crystal & space group & theory & result \\
\hline
ClFPb & P-62m, No. 189 & r²SCAN+rVV10 & volume of the unit cell 175.9 Å³; number of formula units Z 3; volume per atom 19.54 Å³ \\
CoNi4Pt3 & Imm2, No. 44 & EAM (force field) & cell volume 193.5 Å³; number of formula units Z 2 \\
Hg3S3TeZn & Pm, No. 6 & r²SCAN+rVV10 & unit cell volume (8 atoms) 208.4 Å³ \\
Cl3I9Nb4 & P1, No. 1 & r²SCAN+D4 & unit cell volume 508.2 Å³; number of formula units Z 1 \\